Computed values

V2CoRh5 (Pbam); DFT-r2SCAN; states at the Fermi level per eV per atom of its element (V 3d): 0.50; states at the Fermi level per eV per atom of its element (Co 3d): 0.67; states at the Fermi level per eV per atom of its element (Rh 4d): 0.45
K2NiF4-type Cs2AgF4 (I4/mmm); DFT-r2SCAN; states at the Fermi level per eV per atom of its element (Ag 4d): 0.46; states at the Fermi level per eV per atom of its element (F 2p): 0.079
Sc2Pd2Si (C2/c); DFT-r2SCAN; states at the Fermi level per eV per atom of its element (Sc 3d): 0.66; states at the Fermi level per eV per atom of its element (Pd 4d): 0.13; states at the Fermi level per eV per atom of its element (Si 3p): 0.31
Sr2Ni4GeSb3 (P-4m2); DFT-r2SCAN; states at the Fermi level per eV per atom of its element (Sr 4d): 0.36; states at the Fermi level per eV per atom of its element (Ni 3d): 0.65; states at the Fermi level per eV per atom of its element (Ge 4s): 0.10; states at the Fermi level per eV per atom of its element (Ge 4p): 0.30; states at the Fermi level per eV per atom of its element (Sb 5s): 0.036; states at the Fermi level per eV per atom of its element (Sb 5p): 0.41
La4Rh (Pm); DFT-r2SCAN; states at the Fermi level per eV per atom of its element (La 5d): 1.03; states at the Fermi level per eV per atom of its element (La 4f): 0.10; states at the Fermi level per eV per atom of its element (Rh 4d): 0.25
Y3Sc2S7 (Cm); DFT-r2SCAN; states at the Fermi level per eV per atom of its element (Y 4d): 0.17; states at the Fermi level per eV per atom of its element (Sc 3d): 0.38; states at the Fermi level per eV per atom of its element (S 3p): 0.020
Hf3Pt4Si4 (Immm); DFT-r2SCAN; states at the Fermi level per eV per atom of its element (Hf 5d): 0.29; states at the Fermi level per eV per atom of its element (Pt 5d): 0.13; states at the Fermi level per eV per atom of its element (Si 3p): 0.077
La5MgAl3 (P63/mcm); DFT-r2SCAN; states at the Fermi level per eV per atom of its element (La 5d): 1.25; states at the Fermi level per eV per atom of its element (La 4f): 0.12; states at the Fermi level per eV per atom of its element (Al 3p): 0.45
MgMnCo (P4mm); DFT-r2SCAN; states at the Fermi level per eV per atom of its element (Mn 3d): 0.54; states at the Fermi level per eV per atom of its element (Co 3d): 0.66
Zr2PdZn (P4/mmm); DFT-r2SCAN; states at the Fermi level per eV per atom of its element (Zr 4d): 0.98; states at the Fermi level per eV per atom of its element (Pd 4d): 0.25; states at the Fermi level per eV per atom of its element (Zn 3d): 0.012
Ta6Cr7 (R-3m); DFT-r2SCAN; states at the Fermi level per eV per atom of its element (Ta 5d): 0.52; states at the Fermi level per eV per atom of its element (Cr 3d): 0.89
V6Cr5Ge (Immm); DFT-r2SCAN; states at the Fermi level per eV per atom of its element (V 3d): 0.82; states at the Fermi level per eV per atom of its element (Cr 3d): 0.46; states at the Fermi level per eV per atom of its element (Ge 4s): 0.027; states at the Fermi level per eV per atom of its element (Ge 4p): 0.25
Pd6ZnAl5 (Immm); DFT-r2SCAN; states at the Fermi level per eV per atom of its element (Pd 4d): 0.20; states at the Fermi level per eV per atom of its element (Zn 3d): 0.007; states at the Fermi level per eV per atom of its element (Al 3p): 0.32
V2FeNiIr2Al2 (P-4m2); DFT-r2SCAN; states at the Fermi level per eV per atom of its element (V 3d): 1.12; states at the Fermi level per eV per atom of its element (Fe 3d): 0.80; states at the Fermi level per eV per atom of its element (Ni 3d): 1.06; states at the Fermi level per eV per atom of its element (Ir 5d): 0.36; states at the Fermi level per eV per atom of its element (Al 3p): 0.17
La3Mg2Co2 (C2/m); DFT-r2SCAN; states at the Fermi level per eV per atom of its element (La 5d): 1.05; states at the Fermi level per eV per atom of its element (La 4f): 0.092; states at the Fermi level per eV per atom of its element (Co 3d): 0.32
Co2Sn13 (P-1); DFT-r2SCAN; states at the Fermi level per eV per atom of its element (Co 3d): 0.54; states at the Fermi level per eV per atom of its element (Sn 5s): 0.060; states at the Fermi level per eV per atom of its element (Sn 5p): 0.25
LaPd2P (Cmcm); DFT-r2SCAN; states at the Fermi level per eV per atom of its element (La 5d): 0.69; states at the Fermi level per eV per atom of its element (La 4f): 0.11; states at the Fermi level per eV per atom of its element (Pd 4d): 0.40; states at the Fermi level per eV per atom of its element (P 3p): 0.67
Sr2ZnRuO6 (P21/c); DFT-r2SCAN; states at the Fermi level per eV per atom of its element (Sr 4d): 0.072; states at the Fermi level per eV per atom of its element (Zn 3d): 0.024; states at the Fermi level per eV per atom of its element (Ru 4d): 1.75; states at the Fermi level per eV per atom of its element (O 2p): 0.44
La6Zn5In (Cmmm); DFT-r2SCAN; states at the Fermi level per eV per atom of its element (La 5d): 1.56; states at the Fermi level per eV per atom of its element (La 4f): 0.15; states at the Fermi level per eV per atom of its element (Zn 3d): 0.020; states at the Fermi level per eV per atom of its element (In 5s): 0.047; states at the Fermi level per eV per atom of its element (In 5p): 0.83
CoRh2Ir (Cm); DFT-r2SCAN; states at the Fermi level per eV per atom of its element (Co 3d): 1.18; states at the Fermi level per eV per atom of its element (Rh 4d): 0.83; states at the Fermi level per eV per atom of its element (Ir 5d): 0.82
Ba2Ir3PtSb4 (P-4m2); DFT-r2SCAN; states at the Fermi level per eV per atom of its element (Ba 5d): 0.41; states at the Fermi level per eV per atom of its element (Ir 5d): 0.60; states at the Fermi level per eV per atom of its element (Pt 5d): 0.41; states at the Fermi level per eV per atom of its element (Sb 5s): 0.031; states at the Fermi level per eV per atom of its element (Sb 5p): 0.38
HfIrAl5 (P4/mmm); DFT-r2SCAN; states at the Fermi level per eV per atom of its element (Hf 5d): 0.69; states at the Fermi level per eV per atom of its element (Ir 5d): 0.26; states at the Fermi level per eV per atom of its element (Al 3p): 0.18
Fe3Ni12Rh (P4/mmm); DFT-r2SCAN; states at the Fermi level per eV per atom of its element (Fe 3d): 0.37; states at the Fermi level per eV per atom of its element (Ni 3d): 0.75; states at the Fermi level per eV per atom of its element (Rh 4d): 1.36
Zr5Si2Bi (I4/mcm); DFT-r2SCAN; states at the Fermi level per eV per atom of its element (Zr 4d): 1.05; states at the Fermi level per eV per atom of its element (Si 3p): 0.14; states at the Fermi level per eV per atom of its element (Bi 6s): 0.009; states at the Fermi level per eV per atom of its element (Bi 6p): 0.074
Rh4ZnGa3 (R-3m); DFT-r2SCAN; states at the Fermi level per eV per atom of its element (Rh 4d): 0.24; states at the Fermi level per eV per atom of its element (Zn 3d): 0.008; states at the Fermi level per eV per atom of its element (Ga 4s): 0.013; states at the Fermi level per eV per atom of its element (Ga 4p): 0.083
La2AgAl3 (Cm); DFT-r2SCAN; states at the Fermi level per eV per atom of its element (La 5d): 0.58; states at the Fermi level per eV per atom of its element (La 4f): 0.057; states at the Fermi level per eV per atom of its element (Ag 4d): 0.039; states at the Fermi level per eV per atom of its element (Al 3p): 0.16
fcc La (Fm-3m); DFT-r2SCAN; states at the Fermi level per eV per atom of its element (La 5d): 1.64; states at the Fermi level per eV per atom of its element (La 4f): 0.17
Mg5Au4Ga (P4/mmm); DFT-r2SCAN; states at the Fermi level per eV per atom of its element (Au 5d): 0.048; states at the Fermi level per eV per atom of its element (Ga 4s): 0.10; states at the Fermi level per eV per atom of its element (Ga 4p): 0.47
Y2NiCu3 (Pmm2); DFT-r2SCAN; states at the Fermi level per eV per atom of its element (Y 4d): 0.96; states at the Fermi level per eV per atom of its element (Ni 3d): 0.46; states at the Fermi level per eV per atom of its element (Cu 3d): 0.088
orthorhombic Cu4SnS4; DFT-r2SCAN; states at the Fermi level per eV per atom of its element (Cu 3d): 0.006; states at the Fermi level per eV per atom of its element (Sn 5s): 0.00; states at the Fermi level per eV per atom of its element (Sn 5p): 0.00; states at the Fermi level per eV per atom of its element (S 3p): 0.007
YScPt4Ga2 (P-6m2); DFT-r2SCAN; states at the Fermi level per eV per atom of its element (Y 4d): 0.55; states at the Fermi level per eV per atom of its element (Sc 3d): 0.64; states at the Fermi level per eV per atom of its element (Pt 5d): 0.19; states at the Fermi level per eV per atom of its element (Ga 4s): 0.044; states at the Fermi level per eV per atom of its element (Ga 4p): 0.64
TlPdNpTe3 (P21/m); r2SCAN+rVV10; states at the Fermi level per eV per atom of its element (Te 5p): 0.37